First-principles data

compound, functional, electron barrier from the first layer into the second [eV], calculated first layer's gap [eV], calculated second layer's gap [eV]
β-AlInxGa1−xO3 (x = 0.5)/β-Ga2O3 heterojunction grown on β-Ga2O3(010), a dielectric-dependent hybrid+SOC, -0.0607, 5.14, 5.04